{"compound": "monoclinic Sr6Sb2N", "space_group": "P21/c", "method": "r2SCAN+rVV10", "number of electrons outside the atoms per formula unit": 0.84}
{"compound": "orthorhombic Y-Mg-Rh compound Y3Mg9Rh2", "space_group": "Immm", "method": "DFT (r2SCAN)", "number of electrons outside the atoms per formula unit": 0.82}